* ScCoC2 [Amm2]: DFT-r2SCAN E_f -0.35 eV atom⁻¹